We ran HSE06 with spin-orbit coupling on monoclinic IrSbP in P2_1/c and found that its calculated energy gap is 1.43 eV.
When tetragonal AlB3N4 in P-4m2 (-0.75% (100) biaxial strain) is calculated with PBE0@PBE, the calculated energy gap is 5.23 eV.
We ran r2SCAN+rVV10 on tetragonal BiLiF4 in I4_1/a and found that its calculated energy gap is 5.38 eV.
We ran HSE06 on tetragonal Ga2SbP in P-4m2 and found that its calculated energy gap is 0.82 eV.
We ran HSE06 on KAuF4 in Cc and found that its calculated energy gap is 4.87 eV.
When Ru4Pt4Sb in Cmmm is calculated with r2SCAN, the calculated energy gap is 0.00 eV.
When rhombohedral Sr4P2Te in R-3m is calculated with HSE06, the calculated energy gap is 2.36 eV.
When Heusler MnRh2Ge is calculated with r2SCAN+rVV10, the calculated energy gap is 0.00 eV.